Computed values

Crystal & Space group & Functional & Result \\
\hline
Sr2Sc2O5 & C2/m & PET-OMat-S (machine-learned potential) & volume of the conventional unit cell 258.9 Å³; number of atoms in the cell 18 \\
rhombohedral Li2MnO8V3 & R3m, rhombohedral & MACE-MPA-0 (machine-learned potential) & volume of the conventional unit cell (hexagonal axes) 465.3 Å³; number of atoms in the cell 42; volume per atom 11.08 Å³ \\
rhombohedral CuSbS2 (copper antimony disulfide) & R3m, rhombohedral & DFT (r2SCAN) & volume of the conventional unit cell (hexagonal axes, Z = 3) 261.6 Å³ \\
L10 GaMn & - & DFT (LDA) & volume of the conventional unit cell 24.61 Å³; number of atoms in the cell 2; volume per atom 12.31 Å³ \\
tetragonal CsF7Hg2Na2 & I4/mmm, tetragonal & DFT (r2SCAN) & volume of the conventional unit cell (Z = 2) 400.3 Å³; volume per atom 16.68 Å³ \\
tetragonal La2MgY & I-4m2, tetragonal & HISS & volume of the conventional unit cell (8 atoms) 271.2 Å³ \\
orthorhombic Bi2O5V & Ama2, orthorhombic & r²SCAN+rVV10 & volume of the conventional unit cell 1313 Å³; number of atoms in the cell 96; volume per atom 13.68 Å³ \\
monoclinic ClEu2H3S3 & Pm, monoclinic & DFT (r2SCAN) & volume of the conventional unit cell 190.7 Å³; number of atoms in the cell 9 \\